DFT results

Compound	Symmetry	Case	Method	Remark	Result
YCo$_{6}$P$_{4}$	P$\bar{6}$m2, no. 187	-	r2SCAN	metallic, and in good metals electrons carry most of the heat	B/G 1.88; longitudinal acoustic velocity 6.85 km s⁻¹; shear wave velocity 3.82 km s⁻¹; average sound velocity 4.25 km s⁻¹; Debye temperature θ$_{D}$ 558 K; theoretical minimum κ$_{L}$ 1.6 W/m·K
VF$_{3}$	Pm$\bar{3}$m, no. 221	FM configuration	PBEsol	-	density of states N(E) averaged over approximately E$_{F}$ ± 0.4 eV 0.590 states/eV per atom; spin polarisation near the Fermi level 99.98 %; maximum spin magnetic moment on a single atom 1.854 Bohr magnetons